crystal  space group  system  functional  remark  result
film of orthorhombic Ni₂Si(100) on monoclinic LuTaO₄(010)  -  -  r²SCAN+rVV10 with HSE06 band edges  this method failed a lab check: a barrier's change between two metals on one substrate  electron barrier height 0.92 eV; hole barrier height 4.79 eV
Y5MgAl4  P4/mmm  -  r2SCAN meta-GGA  -  minimum Y–Al interatomic distance 3.12 angstrom; minimum Y–Mg interatomic distance 3.25 angstrom
Y3GeTe2  C2/m  -  r²SCAN+rVV10  -  real permittivity ε′ at 633 nm 7.7; imaginary part of the dielectric constant at a wavelength of 633 nm 9.0
Li₅SbO₅  No. 12  (010) face  r2SCAN meta-GGA  -  surface ionization potential (IP) 5.66 eV
chalcopyrite copper gallium telluride  -  Mn atom occupying a Cu lattice site (MnCu), 1 in 8  DFT-LDA  -  calculated energy separation between the highest filled and lowest empty states 0.000 eV
CaNb₂O₄  No. 57  at 600 K  r2SCAN meta-GGA  -  median heat-carrier speed in the most thermally conductive direction 3.7 km s⁻¹; median lifetime of phonons carrying heat along the best-conducting direction 5.1 ps
As2O5  P212121  electrons  r²SCAN + spin-orbit coupling  -  peak τ-scaled power factor σS²/τ at 600 K 7.3 ×10¹⁰ W/(m K² s); peak τ-scaled power factor σS²/τ at 900 K 13 ×10¹⁰ W/(m K² s)
Cd₃ZnTe₄  No. 160  -  SevenNet-l3i5 (machine-learned potential)  -  E_form -0.46 eV/atom
SrAu₂SnSe₄  No. 23  -  HSE06 + spin-orbit coupling  -  intrinsic σ/τ along the a axis at 600 K 1.3e-05 ×10¹⁸ per Ω m s; intrinsic σ/τ along the a axis at 900 K 0.0015 ×10¹⁸ per Ω m s; ratio of b-axis electrical conductivity to relaxation time at 600 K without doping 1.2e-05 ×10¹⁸ per Ω m s; ratio of b-axis electrical conductivity to relaxation time at 900 K without doping 0.0015 ×10¹⁸ per Ω m s; undoped conductivity σ along lattice vector c divided by scattering time τ at 600 K 1.5e-05 ×10¹⁸ per Ω m s; undoped conductivity σ along lattice vector c divided by scattering time τ at 900 K 0.0022 ×10¹⁸ per Ω m s
Hf₃Pd₃Al₂  No. 193  -  r2SCAN meta-GGA  -  reflectivity for light of wavelength 450 nm 53 %; reflectivity for light of wavelength 550 nm 56 %; reflectivity for light of wavelength 633 nm 51 %; reflectivity for light of wavelength 650 nm 51 %
LaIrPF  No. 129  -  r2SCAN meta-GGA  -  g(EF) 0.084 per eV per atom
BaAg₂SnSb₂  No. 164  -  r²SCAN+rVV10  -  reflectivity for light of wavelength 450 nm 59 %; reflectivity for light of wavelength 550 nm 59 %; reflectivity for light of wavelength 633 nm 60 %; reflectivity for light of wavelength 650 nm 60 %
MgCo3Al2  P4/mmm  -  r2SCAN meta-GGA  -  Co 3d partial density of states at the Fermi level per eV per Co atom 0.46; Al 3p partial density of states at the Fermi level per eV per Al atom 0.11
Rb₂MgSe₂  No. 72  -  HSE06 hybrid DFT  -  calculated Eg^dir 3.51 eV; calculated band gap in the presence of spin-orbit coupling 3.23 eV
B2 NdZn(110)/monoclinic Ni₃Sn₄(001) stack  -  -  r²SCAN+rVV10  -  work per unit area to separate the interface into two free surfaces 2.29 J m⁻²; shortest nearest-neighbour distance across the interface 2.44 angstrom; junction contact potential -1.10 eV
amorphous Hf52Al48 oxynitride with 50% N  -  -  r²SCAN+rVV10  a learned potential made the glass  constant-volume specific heat (harmonic approximation, 500 K) 0.408 J/(g K); constant-volume specific heat (harmonic approximation, 600 K) 0.426 J/(g K)